Simulation summary

r2SCAN+rVV10 predicts that La4BiSbTe2 (P2/m) has a bare plasma frequency ωpl of 3.71 eV, an RMS Fermi velocity of 6.40 ×10⁵ m/s, a ρ0λ product of 23.5 ×10⁻¹⁶ Ω m², a lowest plasma frequency ωp of 3.60 eV, a maximum plasma frequency of 3.83 eV and a ρλ along the most favorable axis of 22.3 ×10⁻¹⁶ Ω m².
DFT-r2SCAN predicts that Sc2FeZn3 (R-3m) has a bare plasma frequency ωpl of 3.99 eV, an RMS Fermi velocity of 3.94 ×10⁵ m/s, a ρ0λ product of 13.7 ×10⁻¹⁶ Ω m², a lowest plasma frequency ωp of 3.68 eV, a maximum plasma frequency of 4.13 eV and a ρλ along the most favorable axis of 12.7 ×10⁻¹⁶ Ω m².
r2SCAN+U predicts that triclinic U2Na5Cl12 (P-1, no. 2) has a bare plasma frequency ωpl of 0.19 eV, an RMS Fermi velocity of 0.19 ×10⁵ m/s, a ρ0λ product of 301 ×10⁻¹⁶ Ω m², a lowest plasma frequency ωp of 0.10 eV, a maximum plasma frequency of 0.29 eV and a ρλ along the most favorable axis of 140 ×10⁻¹⁶ Ω m².
DFT-r2SCAN gives tetragonal Pd5FeAs (P4/mmm, no. 123) a bare plasma frequency ωpl of 2.76 eV, an RMS Fermi velocity of 4.23 ×10⁵ m/s, a ρ0λ product of 30.2 ×10⁻¹⁶ Ω m², a lowest plasma frequency ωp of 2.49 eV, a maximum plasma frequency of 2.89 eV and a ρλ along the most favorable axis of 25.7 ×10⁻¹⁶ Ω m².
DFT-r2SCAN predicts that tetragonal Zn5CuNi (P4/mmm, no. 123) has a bare plasma frequency ωpl of 8.03 eV, an RMS Fermi velocity of 9.90 ×10⁵ m/s, a ρ0λ product of 7.97 ×10⁻¹⁶ Ω m², a lowest plasma frequency ωp of 7.60 eV, a maximum plasma frequency of 8.24 eV and a ρλ along the most favorable axis of 7.68 ×10⁻¹⁶ Ω m².
r2SCAN+rVV10 predicts that tetragonal Bi2PtCa (P4/nmm, no. 129) has a bare plasma frequency ωpl of 5.02 eV, an RMS Fermi velocity of 7.47 ×10⁵ m/s, a ρ0λ product of 16.5 ×10⁻¹⁶ Ω m², a lowest plasma frequency ωp of 2.38 eV, a maximum plasma frequency of 5.91 eV and a ρλ along the most favorable axis of 12.3 ×10⁻¹⁶ Ω m².
DFT-r2SCAN predicts that SrAg5In2 (Immm) has a bare plasma frequency ωpl of 5.42 eV, an RMS Fermi velocity of 8.45 ×10⁵ m/s, a ρ0λ product of 14.8 ×10⁻¹⁶ Ω m², a lowest plasma frequency ωp of 5.05 eV, a maximum plasma frequency of 5.68 eV and a ρλ along the most favorable axis of 13.6 ×10⁻¹⁶ Ω m².
DFT-r2SCAN predicts that Ti5Ta2Co2Zn (P4/mbm) has a bare plasma frequency ωpl of 3.00 eV, an RMS Fermi velocity of 2.76 ×10⁵ m/s, a ρ0λ product of 16.8 ×10⁻¹⁶ Ω m², a lowest plasma frequency ωp of 1.46 eV, a maximum plasma frequency of 4.78 eV and a ρλ along the most favorable axis of 7.18 ×10⁻¹⁶ Ω m².